Task: estimate the DFT (PBEsol) result for Hf2TiN2 (R-3m).
Answer: resistivity times mean free path, ρλ (in the basal plane) 30.83 10⁻¹⁶ Ω m², resistivity times mean free path, ρλ (along c) 20.95 10⁻¹⁶ Ω m², Poisson's ratio (Hill average) 0.260, longitudinal speed of sound in a polycrystal 5.689 km/s, transverse speed of sound in a polycrystal 3.241 km/s and elastic Debye temperature 459.1 K

Q: What does DFT (r2SCAN) give for NiCu2Al (P4/mmm)?
A: The resistivity times mean free path, ρλ (in the basal plane) is 7.405 10⁻¹⁶ Ω m² and the resistivity times mean free path, ρλ (along c) is 8.423 10⁻¹⁶ Ω m².

Q: What does DFT (r2SCAN) give for face-centered cubic Pd (+0.75% (111) biaxial strain)?
A: The resistivity times mean free path, ρλ (in the basal plane) is 4.691 10⁻¹⁶ Ω m², the resistivity times mean free path, ρλ (along c) is 4.097 10⁻¹⁶ Ω m², the energy relative to the unstrained cell is 1.272 meV/atom and the mean in-plane stress, positive in tension is 1.818 GPa.